First-principles data

Task: estimate the PET-OMat-S (machine-learned potential) result for GaAl₃P₃Sb (space group #8) (ε_[010] = -3%, uniaxial) (remark: without LO-TO splitting).
Answer: highest-frequency Γ mode without LO–TO splitting 414 1/cm

Q: What does DFT-r2SCAN give for Cd4Be3Si3O12Se (space group P-43n)?
A: The longitudinal e_max is 0.22 C/m², the maximum longitudinal piezoelectric coefficient d33* is 2.2 pC/N, the largest shear component of the piezoelectric strain tensor is 3.8 pC/N, the hydrostatic piezoelectric strain coefficient (magnitude) is 0.0 pC/N, the maximum longitudinal g coefficient is 32.3 mV m/N and the maximum thickness-mode electromechanical coupling coefficient k_t² is 0.4 %.

Q: What does DFT-r2SCAN give for Ti2IrZn5 (space group Pbam)?
A: The V/N is 14.5 A^3/atom.

Q: What does DFT-r2SCAN give for Mg₂AgZnGa (space group #11)?
A: The bulk modulus is 65 GPa.